Simulation summary

HSE predicts that trigonal Ba3Fe2RhO9 in P-3m1 has a sizes of the largest moments within atomic spheres (Fe) of 3.87 μB, a sizes of the largest moments within atomic spheres (Rh) of 1.36 μB and a sizes of the largest moments within atomic spheres (O) of 0.25 μB.